With DFT-r2SCAN, we obtain for Pd2PtB [Imm2] a unscreened plasma energy of free electrons of 5.60 eV, a least unscreened plasma energy over polarisations of 5.02 eV, a lowest plasmon of 20.36 eV, a plasmonic quality −ε1/ε2 at 633 nm of 0.43, a sunlight absorbed by an opaque piece of 36 % and a daylight through a 10 nm film of 27 %.
With DFT-r2SCAN, we obtain for Au2BaKH6 [No. 15] a unscreened plasma energy of free electrons of 2.34 eV, a least unscreened plasma energy over polarisations of 1.36 eV, a sunlight absorbed by an opaque piece of 69 %, a daylight through a 10 nm film of 79 %, a width of hyperbolic range of 0.00 eV and a mean interband ε2 from 800 to 2500 nm of 7.8.
Calculations on Ga4Au2Y3 [No. 12] with DFT-r2SCAN yield a unscreened plasma energy of free electrons of 3.16 eV, a least unscreened plasma energy over polarisations of 2.70 eV, a lowest plasmon of 13.50 eV, a plasmonic quality −ε1/ε2 at 633 nm of 0.14, a sunlight absorbed by an opaque piece of 44 % and a daylight through a 10 nm film of 26 %.
Calculations on Bi4Pt3La3 [No. 220] with r²SCAN+rVV10 yield a unscreened plasma energy of free electrons of 1.63 eV, a lowest plasmon of 12.77 eV, a sunlight absorbed by an opaque piece of 52 %, a daylight through a 10 nm film of 24 % and a mean interband ε2 from 800 to 2500 nm of 23.